Mg2ZrN2 (P-3m1) | r2SCAN+rVV10 | work of adhesion to Mg(0001) (r2SCAN+rVV10) 1.75 J/m^2 | interfacial energy γ with the magnesium (0001) surface calculated using r2SCAN+rVV10 0.06 J/m^2 | r2SCAN+rVV10 wetting ratio with Mg(0001) 1.23